Simulation summary

With r²SCAN, we obtain for the FeMnCuS4(110) surface (P4_122) (Cu-terminated, with Mn2Fe2S8 beneath) an isotropic surface stress f (tensile positive) of 1.4 N/m. With DFT (HSE06), we obtain for Cr3Fe2MgO8 (R3m) an Eg (HSE06 starting point for G₀W₀) of 2.08 eV. Calculations on Ni4ScP3 (P4/mmm) with r²SCAN yield a scandium 3d occupation number per atom of 2.0, a centre of gravity of the occupied Sc 3d states with respect to the Fermi energy of -2.89 eV, a nickel 3d occupation number per atom of 8.9, a centre of gravity of the occupied Ni 3d states with respect to the Fermi energy of -2.56 eV, a phosphorus 3p occupation number per atom of 3.8 and a centre of gravity of the occupied P 3p states with respect to the Fermi energy of -5.64 eV. With HISS, we obtain for AlLa2Te (P4/mmm) (on the lattice of La2GaTe) a calculated energy band gap of 0.0 eV. With r2SCAN+rVV10, we obtain for In2CuAgTe2Se2 (C2) an effective electron mass at 16° to the a* axis of 0.049 mₑ, a b-axis electron effective mass of 0.054 mₑ and an electron effective mass along a direction 16° from [001] of 0.056 mₑ. With HSE, we obtain for SnBaF6 (Fm-3m) (+0.8% biaxial strain in the (111) plane) a calculated minimum direct energy gap of 8.119 eV, a strain energy of 0.170 meV/atom and a mean in-plane stress σ∥ (positive = tensile) of 0.219 GPa. With r2SCAN+U, we obtain for Fe5P6TeO24 (P1) a volume dependence of the magnetic moment, ∂ln m/∂ln V of 0.00 and a B of 110 GPa. Calculations on Ni4LaSr (F-43m) with PET-OMat-S (machine-learned potential) yield a lowest zone-center optical phonon frequency (negative if imaginary) of 101.1 1/cm. With r²SCAN, we obtain for RhBi2NaO6 (R3) a density of states effective mass for electrons of 3.8 mₑ, a Nc at 300 K of 1.9e+20 cm^-3, an energy separation between the two lowest conduction bands of 1.85 eV, a hole effective mass mp* of 1.6 mₑ, a valence band DOS mass of 7.9 mₑ and an effective density of states at the valence band edge at 300 K of 5.5e+20 cm^-3. Calculations on MnSb2O6 (P-31m) with r2SCAN+U yield a ratio of bulk to shear moduli (K/G) of 2.17, a longitudinal sound velocity of 5.94 km/s, a transverse acoustic velocity of 3.17 km/s, a Debye-averaged speed of sound of 3.54 km/s, a ΘD of 458 K and a lower limit of lattice thermal conductivity of 1.3 W/m-K. With r2SCAN+U+rVV10 shifted to the HSE06 gap, we obtain for V2Cs3Br9 (P6_3/mmc) a no(589 nm) of 1.97 and a refractive index along the c axis at 589 nm of 1.98. Calculations on Ni3Zn2O8 (C2/m) with GW (G0W0 from r2SCAN) yield a calculated Eg^dir of 1.86 eV, a QP weight at the VBM of 0.66, a quasi-particle pole strength at the conduction band bottom of 0.67, a bandgap calculated with spin–orbit coupling (SOC) of 1.83 eV and a calculated smallest direct gap including spin–orbit coupling (SOC) of 1.86 eV. Calculations on Au8Mg3 (C2/m) with r²SCAN yield a real permittivity ε′ at 633 nm of -17 and an imaginary part of the dielectric function at 633 nm of 10. Calculations on MgBr6 (P-1) with HSE yield a calculated Eg^dir of 2.63 eV and a bandgap calculated with spin–orbit coupling (SOC) of 2.43 eV. With r2SCAN+U, we obtain for paramontroseite VO2 (Pnma) an energy above the convex hull of 55 meV/atom and a ρ of 4.27 g/cm³. As measured, it has a density of 4 g/cm³ (paramontroseite, orthorhombic). With r²SCAN, we obtain for Ga9Ca3Ge2 (Immm) a N(EF) of 0.33 per eV per atom. With r2SCAN+rVV10, we obtain for amorphous Si64La22Mg8K6 oxide (remark: a learned potential made the glass; this method failed its lab check; its conductivities tend to be low) a 600 K thermal conductivity by the Allen-Feldman (AF) method of 0.801 W/m-K. Calculations on AlCoY4 (F-43m) with r²SCAN yield a ΔEf of -0.2 eV atom⁻¹. With r2SCAN with HSE06 band edges, we obtain for CaHf on amorphous ZrO2 (remark: a learned potential made the glass; doubtful) a Schottky barrier Φp of 4.38 eV. With r²SCAN, we obtain for stannite-type ZnCu2SiSe4 a static k value of 11. Calculations on Rb2GeTeS2 (C2/m) with r2SCAN+rVV10 yield an average Bader charge of Rb of 0.82 e, an average Bader charge of Ge of 1.13 e, an average Bader charge of Te of -0.74 e and an average Bader charge of S of -1.01 e. Calculations on Ga2CaP2 (P2/m) with G0W0 from r2SCAN yield a fast impact-ionisation onset E_onset (electrons, G0W0) of 4.8 eV, an onset of fast hole impact ionization (II) in one-shot GW of 5.0 eV, a hot-electron lifetime 15 eV above the conduction band edge (G0W0) of 0.41 fs and a calculated G₀W₀ bandgap Eg entering the impact ionisation rates of 1.54 eV. Calculations on AgPt2Hf (I4/mmm) with r²SCAN yield a volume of 17 A^3/atom. Calculations on α-NaAlO2 (R-3m) with r2SCAN shifted to the HSE06 gap yield a direct absorption edge (α = 1 μm⁻¹) of 6.87 eV, a calculated blueshift of the absorption onset from the bandgap of 0.01 eV, a direct absorption edge (α = 10 μm⁻¹) of 7.29 eV, an α_direct at λ = 589 nm of 0.00 per μm and a theoretical maximum power conversion efficiency of a 0.5 μm thick solar cell from direct absorption of 0.0 %. With PET-OMAD-S (machine-learned potential), we obtain for Sc2S3 (C2/m) (remark: without LO-TO splitting) a highest optical phonon frequency at Γ of 350 1/cm. With r²SCAN, we obtain for the (011) surface of La2Pd3Si5 (Ibam) a work function of 4.0 eV. Calculations on KLaW2O8 (I-4) with r²SCAN yield a compression modulus of 73 GPa. With r²SCAN, we obtain for La2NiPd4Ga3 (P-4m2) a Vzz(La) of -2.23 ×10²¹ V/m², an EFG asymmetry parameter η at the La site of 0.85, an abs(CQ) for La of 11.1 MHz, a highest pure quadrupole resonance frequency of lanthanum of 2.20 MHz, a Vzz(Ni) of -0.80 ×10²¹ V/m² and an EFG asymmetry parameter η at the Ni site of 0.00. With r²SCAN, we obtain for CdRbSbBr2Cl4 (C2) a modulus of rigidity (Hill average) of 4.84 GPa, a VRH-averaged elastic modulus E of 13.06 GPa, a ΔE_mix vs. P312 RbCdSbCl6 and P312 RbCdSbBr6 of -1.603 meV/atom, a Hill-averaged Poisson ratio of 0.348, a longitudinal sound speed in the polycrystalline material of 2.495 km/s and an aggregate shear-wave velocity VS of 1.204 km/s. Calculations on oxygen-site bromine (site 1 of 3) in V2Mg3O8 (Cmce) (1 in 16) with AM05 yield a M_tot per cell of 1 Bohr magnetons and a maximum local spin moment of 0.852 Bohr magnetons. Calculations on VMnMg2O6 (P1) with r2SCAN+U yield a compression modulus of 153 GPa. With HSE, we obtain for NiRuHfSi2 (I-4m2) a lowest zone-center optical phonon frequency (negative if imaginary) of 117.4 1/cm.